First-principles data

Cd2BeZnS2Se2 in Pm | hybrid DFT (HSE06) | computed E_gap: 2.6 eV
Ti3CoAu in Cmcm | DFT (r2SCAN) | C11: 202 GPa | C12: 116 GPa | C13: 94.6 GPa | C22: 187 GPa | C23: 121 GPa | C33: 182 GPa